First-principles data

LDA run on Ru2N [P63/mmc] finished: conventional cell volume = 63.86 Å³, number of atoms in the cell = 6
PBE run on cubic HfZr2Al [Fm-3m, no. 225] finished: conventional cell volume = 333.9 Å³, number of atoms in the cell = 16, volume per atom = 20.87 Å³